Simulation summary

- monoclinic GaAgGe2O6 (space group C2/c, monoclinic): r2SCAN electron mass 18° off the ab-plane normal 0.32 mₑ, me* along b 0.38 mₑ, electron effective mass along a direction 18° from [100] 0.39 mₑ
- orthorhombic ScMnRbTe3 (space group Cmcm, orthorhombic): r²SCAN+rVV10 shifted to the HSE06 gap computed E_onset − Eg 0.15 eV, direct-transition absorption onset at α = 10 × 10⁴ cm⁻¹ 2.29 eV, direct absorption coefficient at 589 nm 2.6 per μm, η_max of an ideal 0.5 μm thick solar cell (direct transitions only) 20.1 %
- hexagonal Zn3Mg3Ca (space group P63/m, hexagonal): r2SCAN electric field gradient Vzz at Ca -0.95 ×10²¹ V/m², Ca quadrupolar asymmetry parameter ηQ 0.00, magnitude of e²qQ/h at the Ca site 0.938 MHz, Ca NQR frequency ν_NQR (highest line) 0.201 MHz, electric field gradient Vzz at Mg 0.31 ×10²¹ V/m², Mg quadrupolar asymmetry parameter ηQ 0.51
- monoclinic Np2LiK3Se6 (space group C2/m, monoclinic): r²SCAN+rVV10 n-type DOS effective mass 19 mₑ, effective density of states in the conduction band at 300 K 2.1e+21 cm⁻³, energy difference from the first conduction band to the next with the same spin 0.06 eV, hole effective mass mh* 26 mₑ, density-of-states mass md* for holes 12 mₑ, valence band effective density of states Nv at 300 K 1e+21 cm⁻³
- monoclinic In2RuLa8 (space group C2/m, monoclinic): r2SCAN electric field gradient Vzz at Ru 12.0 ×10²¹ V/m², Ru quadrupolar asymmetry parameter ηQ 0.71, magnitude of e²qQ/h at the Ru site 134 MHz, Ru NQR frequency ν_NQR (highest line) 37.1 MHz, electric field gradient Vzz at In 5.13 ×10²¹ V/m², In quadrupolar asymmetry parameter ηQ 0.99
- Nb12WO33 (space group C2): r2SCAN average vibrational frequency of the niobium atoms 252 cm⁻¹, average vibrational frequency of the tungsten atoms 200 cm⁻¹, average vibrational frequency of the oxygen atoms 420 cm⁻¹
- cubic Fe3Ge (space group Pm-3m, cubic), +3% biaxial strain parallel to (001): TM net magnetization 1.64 μB per atom; vs lab value: unstrained Fe3Ge (cubic L1_2 (ε1), Pm-3m): saturation moment per atom 1.65 μB (0 K)
- Cs4LaU3Se8 (space group R-3m): r²SCAN+rVV10 net magnetization 0.56 μB per atom